Computed values

formula  space group  theory  remark  result
Ca2Pt7AlP3  I-4m2  r²SCAN  -  total magnetic moment per formula unit 0.00 μB
MnFe6(PO4)8  P1, No. 1  r2SCAN+U  -  total magnetic moment per formula unit 0.00 μB
NaNb3O6 (sodium niobium oxide)  Immm, No. 71  r2SCAN+rVV10  -  net magnetic moment 0.00 μB per formula unit
TaV3O10 (tantalum vanadium oxide)  P4/n, No. 85  r2SCAN+rVV10  -  magnetic moment 0.00 μB/formula unit
Co7ZnO8  Cm  PBE+U  another spin order may be lower  magnetic moment 3.01 μB/formula unit
Ti3Se3S  Cm, No. 8  r2SCAN+rVV10  -  magnetic moment 0.00 μB/formula unit
La2TeF4  R-3m, No. 166  r2SCAN+U  -  total spin moment 0.00 μB/formula unit
SrGa2N2 (strontium gallium nitride)  R-3m, No. 166  HSE  -  net magnetic moment per formula unit 0.00 μB
TiZnGa2 intermetallic  Pmma, No. 51  r²SCAN  -  total magnetic moment 0.00 μB per formula unit
K4CuCl5  C2/m  r²SCAN  -  total spin moment 0.00 μB per formula unit
RuAg3  Cmmm  PW91  another spin order may be lower  net moment per formula unit 0.81 μB
EuCuGa2  Cmcm  r²SCAN  other calculations of this phase find no net moment  total spin moment 7.03 μB/formula unit
InGeTe3  R-3, No. 148  r2SCAN+rVV10  -  magnetic moment 0.00 μB/formula unit
YFe2B2 (yttrium iron boride)  I4/mmm, No. 139  GGA-PBE  -  magnetic moment 0.00 μB per formula unit
AlSiS  R-3m  r2SCAN+rVV10  -  total magnetic moment 0.00 μB per formula unit
GaCrTeO6  P42nm, No. 102  r2SCAN+U  -  total spin moment 0.00 μB/formula unit